According to r²SCAN+rVV10 with HSE06 band edges, a hexagonal MoS2(0001)/cubic CeO2(111) junction has a valence offset (film less substrate) of 1.33 eV and a conduction offset (film less substrate) of -0.698 eV.
According to r²SCAN+rVV10, FeTa3N6 (space group Ia-3) has a volume of 11.3 Å³/atom.
At the r²SCAN level, CaPdAl5 (space group P4/mmm, No. 123) shows a field gradient Vzz (Ca) of 0.47 ×10²¹ V/m², a field gradient's asymmetry (Ca) of 0.00, a quadrupole coupling size (Ca) of 0.463 MHz and a highest NQR line (Ca) of 0.099 MHz.
At the r²SCAN level, MgMoN2 (space group P63/mmc, No. 194) shows an energy above hull of 0.0 meV/atom, a cohesive energy of 5.30 eV/atom and a density of 6.38 g/cm³.
According to r²SCAN, LaSc2MgPt2 (space group P-3m1, No. 164) has a states at the Fermi level of 0.76 per eV per atom.
According to r²SCAN with HSE06 band edges, the H interstitial in xenotime-type HoAsO4 (remark: 4f levels left out) has a transition level above valence band (+1/-1) of 4.11 eV and a transition level below conduction band (+1/-1) of 1.96 eV.
According to MACE-MPA-0 (machine-learned potential), NbO (space group P-6m2, No. 187) has a lowest optical phonon at the zone centre (negative if imaginary) of 229.2 cm⁻¹.
At the r²SCAN level, LaYCu6Ga4Rh4O24 (space group P2/m) shows a shear modulus of 101 GPa and a Young's modulus of 264 GPa.
According to r²SCAN, Mg3WO6 (space group P21/c) has a field gradient Vzz (W) of 9.92 ×10²¹ V/m² and a field gradient's asymmetry (W) of 0.98.
At the HSE06, on the structure from r²SCAN+U level, LiMnVO4 (space group Cmcm, No. 63) shows an electronic permittivity of 3.99.
At the r²SCAN+rVV10 level, La2MgBi5 (space group Cmmm, No. 65) shows an interband ε2 (0.5 eV) of 101, an interband ε2 (0.75 eV) of 56, an interband ε2 (1 eV) of 38, an interband ε2 (1.25 eV) of 28, an interband ε2 (1.5 eV) of 25 and an interband ε2 (2 eV) of 22.
At the r²SCAN level, U3Co2Si7 (space group Cmmm) shows a formation energy of -0.51 eV/atom.